Simulation summary

At the r2SCAN with HSE06's shift level, amorphous Sb6Se80Te14 (remark: a learned potential made the glass) shows an index of refraction (n) for 1550 nm light of 3.210.
According to r2SCAN with HSE06's shift, germanium-silicon-tellurium-sulfur glass (19 at.% Ge, 30 at.% Si, 14 at.% Te and 37 at.% S) (remark: a learned potential made the glass) has an index of refraction (n) for 1550 nm light of 2.763.
According to r2SCAN with HSE06's shift, tin-germanium-tellurium-selenium glass (11 at.% Sn, 32 at.% Ge, 28 at.% Te and 29 at.% Se) (remark: a learned potential made the glass) has an index of refraction (n) for 1550 nm light of 3.927.
At the r2SCAN with HSE06's shift level, germanium-antimony-tellurium glass (25 at.% Ge, 15 at.% Sb and 60 at.% Te) (remark: a learned potential made the glass) shows an index of refraction (n) for 1550 nm light of 4.714.